First-principles data

Task: estimate the r2SCAN result for WMo2C2O2 (R-3m).
Answer: conventional cell volume (hexagonal axes, 42 atoms) 463.3 Å³

Task: estimate the r²SCAN+rVV10 result for trigonal silver hexathiohypodiphosphate (P312).
Answer: cell volume V 258.4 Å³, number of atoms in the cell 12 and volume per atom 21.53 Å³

Q: What does MACE-MPA-0 (machine-learned potential) give for orthorhombic magnesium silicon arsenide (Pna2₁)?
A: The unit cell volume (Z = 4) is 388.3 Å³.

Q: What does PET-OMat-S (machine-learned potential) give for In2SbAs (R3m)?
A: The volume of the conventional unit cell (hexagonal axes) is 793.4 Å³, the number of formula units Z is 6 and the volume per atom is 33.06 Å³.

Q: What does r²SCAN+rVV10 give for orthorhombic ClSY (Pmmn)?
A: The unit cell volume is 158.9 Å³ and the number of atoms in the cell is 6.

Q: What does PBEsol give for orthorhombic hafnium(IV) nitride (Pnma)?
A: The unit cell volume is 332.8 Å³ and the number of atoms in the cell is 28.

Q: What does r2SCAN give for tetragonal Ga₆MoNbZr₈ (I4̄2m)?
A: The unit cell volume is 607.8 Å³, the number of formula units Z is 2 and the volume per atom is 18.99 Å³.

Q: What does rVV10 give for trigonal Pt₃S₅Se (P3m1)?
A: The volume of the unit cell is 176.0 Å³ and the number of atoms in the cell is 9.

Q: What does PBE give for orthorhombic Ca₂InN (Cmcm)?
A: The cell volume is 359.2 Å³ and the number of atoms in the cell is 16.

Q: What does SevenNet-l3i5 (machine-learned potential) give for trigonal Ge₂Ir₂LaMg (P3̄m1)?
A: The volume of the unit cell is 112.2 Å³, the number of formula units Z is 1 and the volume per atom is 18.69 Å³.

Q: What does PBEsol give for monoclinic Cd₄MgSSe₂Te₂ (C2/m)?
A: The conventional cell volume is 466.6 Å³ and the number of formula units Z is 2.

Q: What does r2SCAN give for hexagonal CuMg₃Y₂ (P6₃/mmc)?
A: The unit-cell volume is 279.2 Å³, the number of formula units Z is 2 and the volume per atom is 23.27 Å³.

Q: What does PBEsol+D3 give for delafossite CuAlO2 (R-3m)?
A: The unit cell volume (hexagonal axes, Z = 3) is 117.6 Å³ and the volume per atom is 9.800 Å³.

Task: estimate the PBEsol result for Heusler GeMnRu₂.
Answer: volume of the unit cell (16 atoms) 208.5 Å³

Q: What does r²SCAN+U+rVV10 give for trigonal Br₅MnTl₂ (P3)?
A: The cell volume is 560.3 Å³ and the number of atoms in the cell is 16.

Q: What does r²SCAN+rVV10 give for orthorhombic phospham (P2₁2₁2₁)?
A: The conventional cell volume (Z = 4) is 151.2 Å³ and the volume per atom is 9.450 Å³.

Task: estimate the r2SCAN result for CaGeF6 (R-3).
Answer: conventional cell volume (hexagonal axes, 24 atoms) 343.7 Å³

Q: What does PET-OMat-S (machine-learned potential) give for tetragonal FeGaTi (I4mm)?
A: The volume of the conventional unit cell (Z = 2) is 83.15 Å³.

Q: What does r2SCAN give for hexagonal tantalum phosphide (P6₃mc)?
A: The unit cell volume (Z = 2) is 78.34 Å³.

Q: What does MACE-MPA-0 (machine-learned potential) give for Mg3SrO4 (Cmmm)?
A: The volume of the conventional unit cell is 186.1 Å³ and the number of formula units Z is 2.

Q: What does PET-OMAD-S (machine-learned potential) give for InBP2 (P-4m2)?
A: The volume of the conventional unit cell (4 atoms) is 70.11 Å³.

Q: What does PBEsol give for tetragonal GaMnV (I4mm)?
A: The volume of the conventional unit cell (Z = 2) is 73.92 Å³.

Q: What does r²SCAN+rVV10 give for Ca2LaPaBi4 (P2/m)?
A: The volume of the conventional unit cell (Z = 1) is 270.5 Å³.

Q: What does r2SCAN give for monoclinic Cu₃Pd₄Sb₂ (C2/m)?
A: The conventional cell volume (Z = 2) is 273.8 Å³ and the volume per atom is 15.21 Å³.

Q: What does r²SCAN+rVV10 give for trigonal GaH₂N (P3̄m1)?
A: The unit cell volume (8 atoms) is 84.56 Å³.

Task: estimate the SevenNet-l3i5 (machine-learned potential) result for trigonal BaLaNi₂Sb₂ (P3̄m1).
Answer: unit cell volume 154.8 Å³ and number of formula units Z 1

Q: What does HSE06 give for rock-salt cadmium oxide?
A: The unit cell volume is 104.2 Å³ and the number of formula units Z is 4.

Task: estimate the rVV10 result for monoclinic Br₂I₄Mg₂Mn (C2/m).
Answer: cell volume V (Z = 2) 578.2 Å³ and volume per atom 32.12 Å³

Task: estimate the r2SCAN result for tetragonal CeMn₂Si₂ (I4/mmm).
Answer: unit cell volume (10 atoms) 178.1 Å³ and volume per atom 17.81 Å³

Task: estimate the r2SCAN result for trigonal Eu₅Nb₄O₁₅ (P3̄m1).
Answer: volume of the unit cell (24 atoms) 314.4 Å³ and volume per atom 13.10 Å³

Q: What does PBEsol give for cubic AlO₄Ti₂ (Fd3̄m)?
A: The cell volume V is 563.9 Å³ and the number of formula units Z is 8.

Q: What does r²SCAN+rVV10 give for orthorhombic CsMnScTe₃ (Cmcm)?
A: The volume of the unit cell (24 atoms) is 812.9 Å³.